Formula & Symmetry & Theory & Result \\
\hline
TiZrCN & #160 & r²SCAN & formation energy from the elements -1.45 eV atom⁻¹ \\
KIrP$_{2}$O$_{8}$ & #12 & r²SCAN & ΔE to next VB (same spin) 0.10 eV \\
NaLa$_{5}$S$_{8}$ & #82 & SCAN & effective mass of electrons 0.73 mₑ \\
PbBiO$_{5}$As & #12 & r²SCAN & electron effective mass for density of states calculations 0.64 mₑ; conduction-band effective DOS at 300 K 1.3e+19 cm⁻³; energy difference between the first and second conduction bands 0.50 eV; effective mass of holes 2.4 mₑ; density of states effective mass of holes 4.7 mₑ; effective valence band density of states (300 K) 2.5e+20 cm⁻³ \\